[r2SCAN meta-GGA] Y4Pd3Pt [Pmm2]: width of hyperbolic range = 0.00 eV, mean interband ε2 from 800 to 2500 nm = 24
[r2SCAN+rVV10] monoclinic C17H16INO2 [P2_1]: energy above hull = 209 meV/atom, cohesive energy = 4.99 eV/atom, density = 1.71 g/cm³, formation energy with spin-orbit coupling = -0.114 eV/atom
[HSE06+SOC] Sc2GeTe4 [C2/m], holes: Seebeck coefficient at 900 K (doping 1e+18 per cm³) = 30 μV/K, Seebeck coefficient at 900 K (doping 1e+19 per cm³) = 386 μV/K, Seebeck coefficient at 900 K (doping 1e+20 per cm³) = 246 μV/K, Seebeck coefficient at 900 K (doping 1e+21 per cm³) = 102 μV/K
[r2SCAN+U and HSE06] alluaudite NaMnFe2P3O12: strongest infrared line = 925 cm-1, strongest infrared line's intensity = 2771 km/mol, total infrared intensity = 17140 km/mol, highest polar longitudinal frequency = 1182 cm-1
[r2SCAN meta-GGA] Cs2Ti2O5 [C2/m]: electron density of states mass = 6.6 m_e, effective density of conduction states at 300 K = 4.3e+20 per cm³, distance to the next conduction band = 0.92 eV, hole mass = 8.4 m_e, hole density of states mass = 17 m_e, effective density of valence states at 300 K = 1.7e+21 per cm³
[r2SCAN meta-GGA] SrAu3In6 [P21/m]: energy of formation = -0.40 eV per atom
[r2SCAN meta-GGA] AuZnSn2 [R3m]: plasma frequency = 8.06 eV, rms Fermi velocity = 12.0 ×10⁵ m/s, resistivity times mean free path = 9.32 ×10⁻¹⁶ Ω m², lowest plasma frequency = 8.02 eV, highest plasma frequency = 8.07 eV, resistivity times mean free path along best axis = 9.27 ×10⁻¹⁶ Ω m²
[r2SCAN+rVV10 shifted to the HSE06 gap] rhombohedral Li3CmTe3 [R-3]: refractive index at long wavelengths = 2.40, electronic permittivity = 5.78, refractive index at 589 nm = 2.58, birefringence at long wavelengths = 0.004, birefringence at 589 nm = 0.004, Abbe number = 10
[r2SCAN meta-GGA] HfZrFe4 [F-43m]: mean Bader charge (Hf) = 1.27 e, mean Bader charge (Zr) = 1.35 e, mean Bader charge (Fe) = -0.66 e
[r2SCAN meta-GGA] tetragonal PtNiNbTa [P4mm]: mean Bader charge (Ta) = 0.90 e, mean Bader charge (Nb) = 0.84 e, mean Bader charge (Ni) = -0.49 e, mean Bader charge (Pt) = -1.26 e
[r2SCAN+rVV10] orthorhombic OsCs2O4 [Cmcm]: energy above hull = 58 meV/atom, cohesive energy = 4.59 eV/atom, density = 5.16 g/cm³, formation energy with spin-orbit coupling = -1.516 eV/atom
[r2SCAN meta-GGA] orthorhombic Pd5TiSc2 [Pbam]: field gradient Vzz (Sc) = -0.32 ×10²¹ V/m², field gradient's asymmetry (Sc) = 0.13, quadrupole coupling size (Sc) = 1.71 MHz, highest NQR line (Sc) = 0.365 MHz, field gradient Vzz (Ti) = -3.70 ×10²¹ V/m², field gradient's asymmetry (Ti) = 0.63
[PBEsol+DMFT] tetragonal NiLaSrO4 [I4mm], Cd-on-Ni substitution (CdNi), 1/5 substitution: largest lasting moment of a d shell in the paramagnet = 0.481 μB, largest instantaneous moment of a d shell = 1.302 μB
[HSE12s] triclinic Pd4Mo4VTi3 [P-1]: density of states within about 0.4 eV of the Fermi level = 0.494 states/eV per atom
[r2SCAN with HSE06 band edges] triclinic La2As4O9 [P-1], vacant O site (VO), 2i, frac. coords. 0.15 0.6 0.64, growth conditions minimizing the defect's E_form (remark: further charges may be stable): formation energy with Fermi level in mid gap = 1.79 eV
[r2SCAN meta-GGA] trigonal Zn2Au2CaBa [P-3m1]: bulk modulus = 50 GPa
[r2SCAN meta-GGA] rhombohedral Al3InO6 [R3], H interstitial defect (H_i): volume that one added H atom takes up = 7.4 Å³, change of the cell's net moment with one H atom added = 0.00 μB
[r2SCAN meta-GGA] tetragonal Ga2GeSe [I-42d], under an applied pressure of 4 GPa: calculated smallest direct gap = 1.211 eV
[Meep, on r2SCAN] Fe5GaGe2 [I4/mmm]: wire-grid extinction ratio at 365 nm = 25.7 dB, wire-grid transmittance at 365 nm = 65 %
[r2SCAN meta-GGA] tetragonal Zn2ZrSi [P4/mmm], using the TiZn2Si cell parameters: calculated band gap = 0.00 eV
[r2SCAN meta-GGA] tetragonal PtRh6V [P4/mmm]: reflectance (450 nm) = 76 %, reflectance (550 nm) = 79 %, reflectance (633 nm) = 79 %, reflectance (650 nm) = 79 %
[r2SCAN meta-GGA] cubic IrCo3 [Pm-3m]: density = 12.71 g/cm³, cohesive energy = 5.31 eV/atom, states at Fermi level = 0.80 per eV per atom
[r2SCAN meta-GGA] hexagonal Al3Ga2Ca2Ba [P6_3/mmc]: wavelength (dip in reflectance) = 690 nm, reflectance (dip in reflectance) = 51 %
[r2SCAN+rVV10] triclinic TcAg2TlBr8 [P-1]: quadrupole coupling size (Tc) = 10.8 MHz, highest NQR line (Tc) = 1.79 MHz